We ran AM05 on HfZrMo4O16 in C2 (+1% (001) biaxial strain) and found that its electron effective mass is 1.59 electron masses. We ran r²SCAN on CuPtF6 in P-1 and found that its other spins edge below the valence band top is 0.47 eV and its other spins edge above the conduction band bottom is 1.29 eV. When Y4GaGe3 in Pmm2 is calculated with r²SCAN, the plasma energy (a) is 5.2 eV, the plasma energy (b) is 1.9 eV and the plasma energy (c) is 2.6 eV. When ScNi3Al2 in P6/mmm is calculated with r²SCAN, the plasma frequency is 5.29 eV, the rms Fermi velocity is 5.72 ×10⁵ m/s, the resistivity times mean free path is 10.6 ×10⁻¹⁶ Ω m², the lowest plasma frequency is 3.57 eV, the highest plasma frequency is 7.65 eV and the resistivity times mean free path along best axis is 5.58 ×10⁻¹⁶ Ω m². We ran PBEsol on TaRh in Pmma and found that its density of states within about 0.4 eV of the Fermi level is 0.912 states/eV per atom. We ran PBEsol on Mg3Cd5S5Te3 in P3m1 and found that its formation energy is -0.8 eV per atom. When wurtzite ZnO in P63mc is calculated with r2SCANh, the computed band gap is 2.1 eV. Experiment gives ZnO (P63mc) a band gap of 3.3 eV (298 K). When a copper interstitial defect in amorphous Si–N (42.9 at.% Si and 57.1 at.% N) is calculated with HSE06 (remark: this method missed its lab check in oxides; a learned potential made the glass), the standard deviation over sites of the vertical level above valence band (charge 0 to +1) is 0.59 eV, the standard deviation over sites of the vertical level above valence band (charge 0 to -1) is 0.54 eV and the standard deviation over sites of the vertical level above valence band (charge -1 to 0) is 0.40 eV. We ran r²SCAN on InAl2P3 in Cc and found that its elastic constant (C44) is 40.1 GPa, its elastic constant (C55) is 39.7 GPa, its elastic constant (C66) is 49.5 GPa, its elastic constant (C15) is 13.6 GPa, its elastic constant (C25) is -13.6 GPa and its elastic constant (C35) is 0.1 GPa. We ran r²SCAN on K3NaH4 in Cmmm and found that its electron effective mass is 0.53 electron masses. We ran r²SCAN on IrSiS in P21 and found that its refractive indices for light polarised (at θ = 87° from z and φ = 0° from x) is 3.726, its refractive indices for light polarised (along b) is 3.729 and its refractive indices for light polarised (at θ = 3° from z and φ = 180° from x) is 3.800. We ran r²SCAN on the Rb3Au3Zn4(11-26) surface in P-3m1 and found that its work function is 2.6 eV. When orthorhombic CsPbBr3 is calculated with r2SCAN+rVV10, the formation energy is -1.5 eV per atom. We ran r²SCAN on Na2LiMnH6 in Fm-3m and found that its field gradient Vzz (H) is 1.02 ×10²¹ V/m², its field gradient's asymmetry (H) is 0.00, its quadrupole coupling size (H) is 0.070 MHz and its highest NQR line (H) is 0.053 MHz. We ran r2SCAN+rVV10 on Hg(HF)2(AsF6)2 in P-1 and found that its electrons per atom (filled shells, Hg 5d) is 9.9, its band centre from the valence band top (filled shells, Hg 5d) is -2.88 eV, its electrons per atom (filled shells, As 4s) is 0.6, its band centre from the valence band top (filled shells, As 4s) is -8.55 eV, its electrons per atom (filled shells, As 4p) is 0.9 and its band centre from the valence band top (filled shells, As 4p) is -4.68 eV. We ran r2SCAN+rVV10 on C9H14N4O in P-1 and found that its electrons per atom (filled shells, N 2p) is 3.7 and its band centre from the valence band top (filled shells, N 2p) is -4.34 eV.